Compound, Symmetry, Functional, Result
Cu6P2Se5S3, Pm, DFT (r2SCAN), unit cell volume 305.6 Å³; number of atoms in the cell 16
spinel ZnNi2O4, -, CHGNet 0.3.0 (machine-learned potential), unit cell volume (Z = 8) 577.6 Å³
TlAlPAs, P3m1, DFT (PBEsol), unit cell volume (Z = 1) 99.09 Å³; volume per atom 24.77 Å³
CdTe, P6422, DFT (PBEsol), unit cell volume (Z = 3) 182.3 Å³
LaYSb, P4/nmm, GAM, unit cell volume 193.6 Å³; number of formula units Z 2
Cu2SnTeS2, Cc, DFT (r2SCAN), unit cell volume 540.5 Å³; number of formula units Z 4
Sb4GaNAs4, I-4, DFT (r2SCAN), unit cell volume 494.9 Å³; number of formula units Z 2; volume per atom 24.74 Å³
TiAu6In2, C2/m, DFT (r2SCAN), unit cell volume 332.1 Å³; number of atoms in the cell 18